Simulation summary

r2SCAN gives HfZrCSe (space group P-3m1, #164) a Fermi-level density of states g(E_F) in the presence of SOC of 0.17 per eV per atom.
r²SCAN+rVV10 gives Hg2TlBr (space group Cmcm, #63) a Fermi-level density of states g(E_F) in the presence of SOC of 0.11 per eV per atom.
r2SCAN gives Hf2VGa2 (space group P4/mbm, #127) a Fermi-level density of states g(E_F) in the presence of SOC of 0.32 per eV per atom.
r2SCAN predicts that V2RuIr5 (space group Amm2, #38) has a Fermi-level density of states g(E_F) in the presence of SOC of 0.49 per eV per atom and a cohesive energy with SOC of 6.42 eV per atom.
r2SCAN predicts that CrPt8Cu2 (space group C2/m) has a Fermi-level density of states g(E_F) in the presence of SOC of 0.88 per eV per atom and a cohesive energy with SOC of 4.94 eV per atom.
r2SCAN gives Pt4AuP (space group C2/c) a Fermi-level density of states g(E_F) in the presence of SOC of 0.44 per eV per atom.
r²SCAN+rVV10 gives Ba2TaSe2S2 (space group I4/mmm) a Fermi-level density of states g(E_F) in the presence of SOC of 0.27 per eV per atom.
r²SCAN+rVV10 gives AgTe2S (space group Cm) a Fermi-level density of states g(E_F) in the presence of SOC of 0.35 per eV per atom.